{"compound": "TlRbS", "space_group": "Pnma", "method": "r²SCAN+rVV10", "m*h,∥c [m0]": 0.93, "effective hole mass parallel to b [m0]": 3.9, "hole effective mass along a [m0]": 5.1}
{"compound": "Zn2TeF8", "space_group": "C2/m", "method": "DFT-r2SCAN", "hole effective mass along a [m0]": 0.81, "effective hole mass parallel to b [m0]": 0.94}
{"compound": "VTiO4", "space_group": "C2", "method": "r²SCAN+U", "m* of holes at 2° from the c-axis [m0]": 1.5, "effective hole mass parallel to b [m0]": 2.1, "m* of holes at 2° from the normal to (100) [m0]": 4.7}
{"compound": "PbMgRbCs", "space_group": "P2_1/m", "method": "DFT-r2SCAN", "m* of holes at 16° from the c-axis [m0]": 1.2, "effective hole mass parallel to b [m0]": 2.7, "m* of holes at 16° from the normal to (100) [m0]": 4.8}
{"compound": "C10H6Cl6CoN2", "space_group": "P-4b2", "method": "r²SCAN+rVV10", "m*h,∥c [m0]": 10}
{"compound": "AgLaBaS3", "space_group": "Cmcm", "method": "r²SCAN+rVV10", "hole effective mass along a [m0]": 0.92, "effective hole mass parallel to b [m0]": 1.1, "m*h,∥c [m0]": 1.9}
{"compound": "AlNaP", "space_group": "C2/m", "method": "DFT-r2SCAN", "hole mass 9° off [10−1] [m0]": 0.43, "effective hole mass parallel to b [m0]": 1.2, "hole mass 9° off [101] [m0]": 1.4}
{"compound": "HfKRb2OF5", "space_group": "I4mm", "method": "DFT-r2SCAN", "in-plane (ab) hole effective mass [m0]": 8.2, "m*h,∥c [m0]": 12}
{"compound": "Zn3(VO)2(PO4)4", "space_group": "Fmm2", "method": "DFT-r2SCAN", "hole effective mass along a [m0]": 8.2, "effective hole mass parallel to b [m0]": 15, "m*h,∥c [m0]": 20}
{"compound": "ZrSi2O6", "space_group": "C2/c", "method": "DFT-r2SCAN", "m*h,∥c [m0]": 2.0, "effective hole mass parallel to b [m0]": 4.2, "effective hole mass mh along the reciprocal axis a* [m0]": 50}
{"compound": "barium thioaluminate (BaAl2S4)", "space_group": "P4/nbm", "method": "r²SCAN+rVV10", "in-plane (ab) hole effective mass [m0]": 1.4, "m*h,∥c [m0]": 1.9}
{"compound": "C16H10CdN4O4S2", "space_group": "P-1", "method": "r²SCAN+rVV10", "hole effective mass at 4° from the b axis [m0]": 2.7, "hole effective mass mh* at 5° from the (001) normal [m0]": 26, "m* of holes at 8° from the normal to (100) [m0]": 39}
{"compound": "NpPb2K3S6", "space_group": "C2/m", "method": "r²SCAN+rVV10", "effective hole mass parallel to b [m0]": 1.2, "hole effective mass along a [m0]": 2.8}
{"compound": "LaAgRbCl5", "space_group": "C2/c", "method": "r²SCAN+rVV10", "m* of holes at 3° from the normal to (100) [m0]": 4.8, "effective hole mass parallel to b [m0]": 9.6, "m* of holes at 3° from the c-axis [m0]": 11}
{"compound": "C7H7FN2S", "space_group": "P21/c", "method": "r²SCAN+rVV10", "out-of-plane hole effective mass (⊥ ab) [m0]": 8.7, "effective hole mass parallel to b [m0]": 14}
{"compound": "GdFrS2", "space_group": "R-3m", "method": "r²SCAN+rVV10", "in-plane (ab) hole effective mass [m0]": 1.2, "m*h,∥c [m0]": 2.3}
{"compound": "Ba3Fe2WO9", "space_group": "P63mc", "method": "r²SCAN+U", "in-plane (ab) hole effective mass [m0]": 4.3, "m*h,∥c [m0]": 8.3}
{"compound": "TcCu2Br6", "space_group": "R-3", "method": "r²SCAN+rVV10", "in-plane (ab) hole effective mass [m0]": 2.0, "m*h,∥c [m0]": 25}
{"compound": "BiGaTe2", "space_group": "R-3m", "method": "r²SCAN+rVV10", "in-plane (ab) hole effective mass [m0]": 0.047, "m*h,∥c [m0]": 0.092}
{"compound": "C20H34N2NiO10", "space_group": "P-1", "method": "r²SCAN+rVV10", "hole mass 25° off [1−11] [m0]": 30}
{"compound": "K-jarosite (KFe3S2O14H6)", "method": "r²SCAN+U", "in-plane (ab) hole effective mass [m0]": 1.1, "m*h,∥c [m0]": 21}
{"compound": "MoKO3F", "space_group": "P2_1/m", "method": "DFT-r2SCAN", "effective hole mass parallel to b [m0]": 4.3}
{"compound": "C16H12Cu2HgI4N2S", "space_group": "C2/c", "method": "r²SCAN+rVV10", "hole effective mass mh* at 13° from the (001) normal [m0]": 13, "mh at 13° to [100] [m0]": 24, "effective hole mass parallel to b [m0]": 42}
{"compound": "Ga9K2Cs", "space_group": "I-4m2", "method": "DFT-r2SCAN", "in-plane (ab) hole effective mass [m0]": 0.18, "m*h,∥c [m0]": 1.1}
{"compound": "CeAg2KCl8", "space_group": "P-1", "method": "r²SCAN+rVV10", "hole effective mass along a [m0]": 0.58, "hole mass 18° off [011] [m0]": 23}
{"compound": "gold(I) cyanide (AuCN)", "space_group": "P6mm", "method": "r²SCAN+rVV10", "in-plane (ab) hole effective mass [m0]": 0.67, "m*h,∥c [m0]": 2.0}
{"compound": "NaP2", "space_group": "C2/m", "method": "DFT-r2SCAN", "hole effective mass mh* at 12° from the (001) normal [m0]": 0.51, "mh at 12° to [100] [m0]": 0.56, "effective hole mass parallel to b [m0]": 0.86}
{"compound": "Na4BaBr6", "space_group": "Cmcm", "method": "r²SCAN+rVV10", "m*h,∥c [m0]": 2.5, "effective hole mass parallel to b [m0]": 3.0, "hole effective mass along a [m0]": 4.0}
{"compound": "YCeLiS4", "space_group": "Imma", "method": "r²SCAN+rVV10", "hole effective mass along a [m0]": 0.48, "effective hole mass parallel to b [m0]": 40, "m*h,∥c [m0]": 49}
{"compound": "V6O5F19", "space_group": "P1", "method": "r²SCAN+U+rVV10", "[110] hole mass [m0]": 7.0, "[1−10] hole mass [m0]": 14}
{"compound": "AgCdCl6", "space_group": "P-1", "method": "r²SCAN+rVV10", "hole effective mass mh* at 19° from the (001) normal [m0]": 4.1, "hole effective mass at 19° from the b axis [m0]": 8.0}
{"compound": "IrK3Cl6", "space_group": "P2_1/c", "method": "r²SCAN+rVV10", "m* of holes at 5° from the c-axis [m0]": 13, "effective hole mass parallel to b [m0]": 17, "m* of holes at 5° from the normal to (100) [m0]": 31}